Computed values

interface of InAs with In0.4375Ga0.5625As, coherently strained to (001)-oriented InP by HSE06 + SOC -> CBM of In0.4375Ga0.5625As relative to InAs 0.181 eV, VBM of InAs relative to In0.4375Ga0.5625As 0.128 eV, theoretical E_g(InAs) 0.319 eV, theoretical E_g(In0.4375Ga0.5625As) 0.627 eV
orthorhombic GdK2F5 (Pnma, no. 62) by r²SCAN -> stiffness coefficient c11 58.7 GPa, stiffness coefficient c12 26.3 GPa, stiffness coefficient c13 19.7 GPa, stiffness coefficient c22 94.7 GPa, stiffness coefficient c23 33.3 GPa, stiffness coefficient c33 58.9 GPa
sodium antimony disulfide, film, in (001) orientation,, thickness ≈ 11 Å, Ag substituted for the outermost Na by BEEF-vdW -> E_vac − E_CBM 4.84 eV
monoclinic Lu2LaF3At6 (Cm, no. 8) by PET-MAD-S 1.6+D3(BJ) (machine-learned potential) -> VRH shear modulus G 14.77 GPa, E_Hill 37.93 GPa, isotropic Poisson ratio (VRH) 0.284
rhombohedral TcReBiNaO6 (R3, no. 146) by r²SCAN -> largest local moment 1.48 μ_B, magnetic polarization J 0.00 T
crystalline Ta3V on top of HfO2, interfacial oxygen 4.5 nm⁻² by r²SCAN with HSE06 band edges (remark: a learned potential made the glass; doubtful) -> p-type Schottky barrier 3.926 eV
orthorhombic PdIrO4 (Cmmm, no. 65), biaxial ε_∥ = +2.25%, (001) plane by HSE -> lowest optical-branch frequency at the BZ center (negative for an imaginary mode) 56.94 1/cm
triclinic Yb3Ge8 (P-1, no. 2) by r²SCAN -> N_5d(E_F) of Yb in states/(eV·Yb atom) 0.30, N_4f(E_F) of Yb in states/(eV·Yb atom) 1.38, N_4s(E_F) of Ge in states/(eV·Ge atom) 0.024, N_4p(E_F) of Ge in states/(eV·Ge atom) 0.22
monoclinic Zn5MgO6 (C2/m, no. 12), (1 0 0)-oriented surface, 6.4 Å thick film by HSE06+BSE -> lowest direct exciton binding energy 0.843 eV
NiP (Pbca) by r²SCAN -> percent change in lattice parameter a per 1% change in volume 0.38, relative change in lattice constant b (%) for a volume expansion of 1% 0.29, Δc/c_0 in percent at a ΔV/V_0 of 1% 0.33
corundum (alumina), La_Al-V_Al complex by HSE (remark: La_Al–v_Al(+2) can rearrange into a lower defect; the host may rearrange around La_Al–v_Al(+2); La_Al–v_Al can rearrange into a lower defect) -> μ_spin(q = +2) 1 μ_B
YGe3 (Cmcm), at 2 GPa by PET-OMat-S (machine-learned potential) -> VRH shear modulus G 37.52 GPa, E_Hill 97.48 GPa, isotropic Poisson ratio (VRH) 0.299, isotropic aggregate V_P 4.589 km/s, transverse wave speed c_T in a polycrystalline solid 2.456 km/s, elastic Debye temperature θ_D 298.5 K
hexagonal Zn3Ca4F14 (P-62m, no. 189) by r²SCAN -> average Bader charge of Ca 1.71 e, average Bader charge of Zn 1.52 e, average Bader charge of F -0.81 e
NiB4O7 (Cmcm), at 300 K by r²SCAN+U -> median mean free path of heat-carrying phonons 160 nm, κ-weighted median phonon speed 5.6 km/s, thermal-conductivity-weighted median phonon lifetime 23 ps
trigonal ordered Mg0.375Cd0.125Zn0.5Se (P3m1, no. 156) by PBEsol+D3 (remark: doubtful: it includes the strain energy of another functional's geometry) -> formation energy -0.78 eV/atom
Tl2HgUBr6 (P1) by r²SCAN+U -> electron DOS mass m_de 12 m_0, effective DOS N_c (T = 300 K) 1e+21 cm⁻³, energy separation to the next conduction band of the same spin 0.00 eV, energy separation to the opposite-spin conduction band minimum 0.97 eV, m_h 3.9 m_0, DOS effective mass m*_DOS (holes) 3.8 m_0
monoclinic C2H4As4 (Cc, no. 9) by HSE06+D3(BJ) (remark: doubtful) -> hole effective mass (harmonic mean over directions) 1.084 m_0
orthorhombic calcium manganite (Imma, no. 74) by r²SCAN -> ⟨μ_spin(Mn)⟩ including induced moments 2.91 μ_B
orthorhombic As2SO6 (P21212, no. 18), point defect Cu_i, at the allowed chemical potentials that minimize its formation energy by r²SCAN+rVV10 with HSE06 band edges -> formation energy with the Fermi level at midgap 2.06 eV
cubic WV4Zr (F-43m, no. 216), at 3 gigapascals by HISS -> density of electronic states g(E) within roughly 0.2 eV on either side of the Fermi level 0.933 states/eV per atom
monoclinic Mg2Eu3Sr3Si4O16 (P2/c, no. 13), temperature: 300 by r²SCAN -> 4-phonon to total scattering rate ratio for heat-carrying modes (phonon BTE, r2SCAN, 300 K) 17.8 %, thermal-conductivity-weighted median phonon mean free path at 300 K from r2SCAN BTE calculations 2.2 nm
hexagonal Co3CaB2 (P6/mmm, no. 191) by r²SCAN -> N(E_F) 0.27 per eV per atom
monoclinic Ti6CrS12 (C2/m, no. 12) by r²SCAN -> magnetization M 0.00 μ_B/atom
rhombohedral ordered Hf0.25Zr0.75Co2 (R3m, no. 160) by r²SCAN + SOC -> m_orb(Hf) for M ∥ c -0.017 μ_B
rhombohedral In2RhRuLa6 (R-3, no. 148) by r²SCAN -> real part of the relative permittivity at 633 nm -3.8, imaginary relative permittivity (2nk) at 633 nm 22
melt-quenched amorphous Fe56Ni20Nb16Co8 by r²SCAN (remark: a learned potential made the glass; some cells are partly ordered; this method failed its lab check) -> phonon thermal conductivity at 300 K 0.85 W m-1 K-1
triclinic AlYBa2Se5 (P-1, no. 2), point defect Ba_Y by r²SCAN+rVV10 with HSE06 band edges -> (0/−1) acceptor level above the valence band 0.68 eV, (0/−1) acceptor level below the conduction band 1.85 eV
ZnPdCuSn (I-4m2) by r²SCAN+SOC -> theoretical band gap 0.00 eV
triclinic C6H9ClN2 (P-1, no. 2) by r²SCAN+rVV10 shifted to the HSE06 gap -> static refractive index n(0) 1.70, ε_∞ 2.89, refractive index at 589 nm 1.73, Δn (long-wavelength limit) 0.215, birefringence at a wavelength of 589 nm 0.240, Abbe number V_d 33
hexagonal Au5Mg (P-62m, no. 189) by r²SCAN -> real part of the relative permittivity at 633 nm -17, imaginary relative permittivity (2nk) at 633 nm 7.0
monoclinic ordered PbS0.25Se0.5Te0.25 (C2/m, no. 12), biaxial ε_∥ = -0.75%, (001) plane by r²SCAN -> mean atomic volume 29.7 Å^3/atom
triclinic C20H26MnN4O12S2 (P-1, no. 2) by r²SCAN+rVV10 -> site-projected magnetic moment of Mn 4.22 μ_B